Simulation summary

Zr2Co5GaB2 (space group P4/mbm) by r2SCAN meta-GGA -> average Bader volume per Zr atom 12.1 Å³, average Bader volume per Co atom 12.0 Å³, average Bader volume per Ga atom 13.7 Å³, average Bader volume per B atom 8.4 Å³
VFe6Ge (space group P4/mmm) by r2SCAN meta-GGA -> minimum swap energy ΔE_swap over pairs of unlike atoms -0.23 eV
Tl2SiSe2S (space group C2/m) by r2SCAN+rVV10 -> electron density-of-states effective mass 2.1 m_e, conduction-band effective DOS at 300 K 7.8e+19 cm^-3, energy difference between the first and second conduction bands 0.21 eV, hole eff. mass 0.68 m_e, m*_DOS,h 2.1 m_e, VB effective density of states at 300 K 7.5e+19 cm^-3
4H-silicon carbide, Ge–O complex (Ge_{Si}–O_{i}) by HSE06 hybrid DFT -> spin magnetic moment in the +1 charge state 1 μB, spin magnetic moment in the 0 charge state 0 μB, spin magnetic moment in the -2 charge state 0 μB
YGa2(0001) [P6/mmm]/TiO2(101) [I41/amd] interface by r2SCAN+rVV10 -> minimum interfacial distance 2.17 Å, interface dipole potential -1.53 eV
ScAg5 (space group P4/mmm) by DFT-LDA -> electronic density of states near the Fermi level (within about 0.2 eV) 0.436 states/eV per atom
disodium disulfate (Na2S2O7) (space group P-1) by r2SCAN meta-GGA -> mean Na on-site force constant 44 N/m, mean S on-site force constant 1262 N/m, mean O on-site force constant 388 N/m
Li2Ca(CO3)2 (space group R-3) by r2SCAN+rVV10 shifted to the HSE06 gap -> photon energy hν at the 1 per micron onset of direct absorption 7.09 eV, calculated blueshift of the absorption onset from the bandgap 0.58 eV, photon energy hν at the 10 per micron onset of direct absorption 8.18 eV, optical absorption coefficient for vertical transitions at a wavelength of 589 nm 0.00 per μm, theoretical maximum power conversion efficiency of a 0.5 μm thick solar cell from direct absorption 0.0 %
Ba2Au2In (space group C2/c) by r2SCAN meta-GGA -> reflectivity at 450 nm 49 %, reflectivity at 550 nm 62 %, reflectivity at 633 nm 64 %, reflectivity at 650 nm 64 %
ScZrAu6 (space group Pmm2) by r2SCAN meta-GGA -> modulus of elasticity in shear 45.9 GPa, modulus of elasticity in tension 125 GPa, ν 0.36, theoretical density 15.1 g/cm3, bulk modulus (K) 146 GPa, universal anisotropy factor A_U 0.43
ScInHfS5 (space group P-1) by r2SCAN+rVV10 -> volume 23.0 Å³/atom
CsRbLiSb (space group P21/m) by r2SCAN meta-GGA -> minimum optical phonon frequency ω_min at the Γ point (imaginary modes negative) 36.99 cm-1, average electronic part of the relative permittivity 5.552, directionally averaged long-wavelength refractive index 2.356
Li2Ba2BiSb (space group Imma), -2% (001) biaxial strain by DFT (PBEsol) -> energy relative to the unstrained structure 5.104 meV atom⁻¹, average in-plane stress (σ_xx + σ_yy)/2 (tensile > 0) -1.238 GPa
BaIn11Ga (space group C2/m) by r2SCAN meta-GGA -> magnitude of the Ga quadrupole coupling constant 13.0 MHz, highest Ga NQR frequency 6.50 MHz
Y4Ni3Al16 (space group P4/mmm) by r2SCAN meta-GGA -> ⟨ε_2^inter⟩ (800–2500 nm) 35
Zr3Te2S4 (space group P3m1) by r2SCAN+rVV10 -> average Bader volume per Zr atom 13.2 Å³, average Bader volume per Te atom 36.7 Å³, average Bader volume per S atom 29.1 Å³
CaCuAs (space group P-62m) by PET-MAD-S 1.6 (machine-learned potential) -> volume 18.9 Å³/atom
NaAgZr2F11 (space group P-1) by r2SCAN meta-GGA -> VB effective density of states at 300 K 1.3e+21 cm^-3, splitting between the top valence band and the next same-spin band 0.90 eV, absolute VBM↑–VBM↓ separation 0.21 eV
Cs3CrS4 (space group Cm) by r2SCAN+rVV10 -> nearest-neighbour bond length d(Cr–S) 2.12 Å, nearest-neighbour bond length d(Cs–S) 3.31 Å
CuAuWTe4 (space group Ama2) by HSE06 hybrid DFT -> calculated energy gap 0.99 eV
CoF3 (space group Cmmm) by r2SCAN+U -> bulk modulus K 118 GPa
La4Ag3 (space group I4/mmm) by r2SCAN meta-GGA -> μ_0M 0.12 T, spin polarization P at the Fermi energy 6 %
Zr2Se3Te (space group C2/m), atomically thin sheet, 1-layer slab by rVV10 -> cleavage energy E_cl 0.39 J/m^2
LaCuInGa2 (space group Imm2) by r2SCAN meta-GGA -> elastic stiffness constant C11 140 GPa, elastic stiffness constant C12 39.3 GPa, elastic stiffness constant C13 61.3 GPa, elastic stiffness constant C22 119 GPa, elastic stiffness constant C23 72.0 GPa, elastic stiffness constant C33 120 GPa